Simulation summary

## GdIr3 [R-3m, #166]
DFT-PBEsol results
cell volume (hexagonal axes, Z = 9): 626.5 Å³

## Ba2MgSn6 [P-3m1]
MACE-MPA-0 (machine-learned potential) results
cell volume (9 atoms): 276.1 Å³

## GaNbSi [I4_1/amd, #141]
DFT-r2SCAN results
cell volume (Z = 8): 369.4 Å³

## CuGa2Pd3 [P4/mmm, #123]
MACE-MPA-0 (machine-learned potential) results
cell volume: 87.17 Å³
number of formula units Z: 1

## Cs2S [Fm-3m, #225]
rSCAN results
cell volume (12 atoms): 543.6 Å³

## Lu2O5Ru [P6_3/mmc, #194]
DFT-r2SCAN results
cell volume (16 atoms): 204.0 Å³
volume per atom: 12.75 Å³

## PbSr5Te6 [P-31m, #162]
N12 results
cell volume: 440.1 Å³
number of atoms in the cell: 12

## GeSi [Pmm2, #25]
GFN1-xTB (tight binding) results
cell volume: 277.3 Å³
number of formula units Z: 6

## Ag2Cu [P4/mmm, #123]
MACE-MPA-0 (machine-learned potential) results
cell volume (6 atoms): 96.37 Å³

## AsBiSb2Sn2Zn2 [C2, #5]
DFT-PBEsol results
cell volume: 481.4 Å³
number of formula units Z: 2
volume per atom: 30.09 Å³

## CaMg5Se6 [Cm]
MACE-MPA-0 (machine-learned potential) results
cell volume: 680.9 Å³
number of formula units Z: 2

## AlPd2Y [R-3m, #166]
PET-MAD-S 1.6 (machine-learned potential) results
cell volume (hexagonal axes): 225.3 Å³
number of formula units Z: 3
volume per atom: 18.78 Å³

## AlLa2O6Ru [R-3, #148]
TM results
cell volume (hexagonal axes): 350.4 Å³
number of formula units Z: 3

## CoNiCuAl3 [P3m1]
r2SCAN+rVV10 results
cell volume: 71.20 Å³
number of atoms in the cell: 6

## Li2O4SnSr [I-42m, #121]
DFT-r2SCAN results
cell volume (16 atoms): 203.0 Å³

## BiO8Sc2Ta [I-4, #82]
DFT-PBEsol results
cell volume: 268.9 Å³
number of formula units Z: 2

## AlGaAs2 [P3m1]
GFN1-xTB (tight binding) results
cell volume: 91.21 Å³
number of formula units Z: 1

## CrOCl [Pmmn]
rev-vdW-DF2 results
cell volume (6 atoms): 94.54 Å³

## CoNiO2 [P4/mmm, #123]
MACE-MPA-0 (machine-learned potential) results
remark: not the ground state
cell volume (4 atoms): 39.53 Å³

## BiClO [P4/nmm, #129]
TPSS results
cell volume (6 atoms): 117.0 Å³
volume per atom: 19.50 Å³

## Co4CrGa3 [P4/mmm, #123]
WC results
cell volume (8 atoms): 92.30 Å³

## WMoGa2B2 [Pmmn]
DFT-r2SCAN results
cell volume (12 atoms): 139.2 Å³

## TaRh [P4/nmm]
DFT (LDA) results
cell volume: 61.67 Å³
number of atoms in the cell: 4

## C3Sc4 [I-43d, #220]
SevenNet-l3i5 (machine-learned potential) results
cell volume (Z = 4): 377.5 Å³

## BaSrTi2O6 [I4mm]
DFT-r2SCAN results
cell volume (20 atoms): 249.2 Å³
volume per atom: 12.46 Å³

## Co3NbNiTa [R3m, #160]
DFT-r2SCAN results
cell volume (hexagonal axes): 223.7 Å³
number of atoms in the cell: 18

## Mg3Ga2Sn2 [C2/m]
DFT-r2SCAN results
cell volume: 324.9 Å³
number of formula units Z: 2
volume per atom: 23.21 Å³

## wurtzite-stannite Cu2CdGeS4 [Pmn21]
HSEsol results
cell volume: 310.6 Å³
number of formula units Z: 2

## FePd8Ni2 [C2/m]
EAM (force field) results
cell volume (22 atoms): 306.5 Å³

## CdZn2HgSeTe3 [Cm]
DFT-PBEsol results
cell volume: 471.7 Å³
number of formula units Z: 2

## Mn5Si3-type Si3Zr5
PET-OMat-S (machine-learned potential) results
cell volume: 309.7 Å³
number of formula units Z: 2

## PtSe4Ta [C2/c, #15]
r2SCAN+D3(BJ) results
cell volume: 1087 Å³
number of atoms in the cell: 48